When the rubidium copper palladium sulfide RbCuPdS5 (P2_1/m) is calculated with r²SCAN, the cell volume V (Z = 2) is 356.0 Å³.

We ran PET-OMAD-S+D3(BJ) (machine-learned potential) on the scandium gallium nitride Sc2GaN3 (Immm) and found that its conventional cell volume (12 atoms) is 124.5 Å³.

When Si4CGe3 (P-4m2) is calculated with PBEsol, the conventional cell volume is 143.9 Å³ and the number of atoms in the cell is 8.

When Ca2La2Ag2SeS5 (Cm) is calculated with PBEsol, the unit cell volume is 564.6 Å³ and the number of atoms in the cell is 24.

When WMoN2 (P-6m2) is calculated with PET-OMAD-S (machine-learned potential), the conventional cell volume is 40.02 Å³ and the number of formula units Z is 1.

We ran PBEsol on the La-Ru-Ni compound La4RuNi3 (Pmm2) and found that its cell volume V (Z = 1) is 173.8 Å³.

When CaAuZn3 (Cmcm) is calculated with PBEsol, the unit cell volume is 374.9 Å³ and the number of formula units Z is 4.

We ran SCAN on the lithium thallium oxide LiTlO2 (I4_1/amd) and found that its volume of the unit cell is 189.4 Å³ and its number of formula units Z is 4.

We ran r²SCAN+rVV10 on SiBiS3 (P-31m) and found that its unit cell volume (10 atoms) is 244.4 Å³.

We ran MACE-MPA-0 (machine-learned potential) on Ru4GeSn3 (R3) and found that its volume of the conventional unit cell (hexagonal axes) is 400.8 Å³, its number of formula units Z is 3 and its volume per atom is 16.70 Å³.

When the barium ruthenium silicide BaRu2Si2 (I4/mmm) is calculated with r²SCAN, the unit cell volume is 207.0 Å³, the number of atoms in the cell is 10 and the volume per atom is 20.70 Å³.

When In3AlPSb3 (Amm2) is calculated with PET-MAD-S 1.6 (machine-learned potential), the unit-cell volume is 497.8 Å³ and the number of atoms in the cell is 16.

When YPb2SbO6 (C2/m) is calculated with r²SCAN+rVV10, the unit cell volume (20 atoms) is 283.9 Å³ and the volume per atom is 14.20 Å³.

We ran PBEsol on HfAu2 (I4/mmm) and found that its unit-cell volume is 107.6 Å³ and its number of atoms in the cell is 6.

We ran r²SCAN on the barium rhodium silicide BaRh3Si2 (P6/mmm) and found that its unit cell volume is 104.1 Å³ and its number of atoms in the cell is 6.

When the iron titanium oxide Fe13Ti7O30 (P1) is calculated with r²SCAN+U, the conventional cell volume is 522.5 Å³ and the number of atoms in the cell is 50.

When Na2S (Pnma) is calculated with r²SCAN, the cell volume (Z = 4) is 253.6 Å³.

We ran rev-vdW-DF2 on TlCdFBr2 (P2_1/m) and found that its unit cell volume (Z = 2) is 274.8 Å³.

We ran r²SCAN on the thallium chromium molybdenum sulfide Tl2Cr9MoS16 (P-1) and found that its volume of the unit cell is 527.8 Å³ and its number of atoms in the cell is 28.

When AlBP2 (P-4m2) is calculated with PET-MAD-S 1.6 (machine-learned potential), the cell volume V (Z = 1) is 63.10 Å³ and the volume per atom is 15.78 Å³.

We ran BLYP on PtF3 (R-3c) and found that its unit cell volume (hexagonal axes) is 352.2 Å³ and its number of formula units Z is 6.

We ran BLYP on the Zn-Al compound Zn2Al3 (R-3m) and found that its volume of the unit cell (hexagonal axes) is 251.9 Å³, its number of atoms in the cell is 15 and its volume per atom is 16.79 Å³.

We ran SCAN+rVV10 on ZrS3 (P21/m) and found that its cell volume V is 167.9 Å³, its number of atoms in the cell is 8 and its volume per atom is 20.99 Å³.

When LaThN2I (P2_1/m) is calculated with MACE-MPA-0 (machine-learned potential), the cell volume (Z = 2) is 264.5 Å³ and the volume per atom is 26.45 Å³.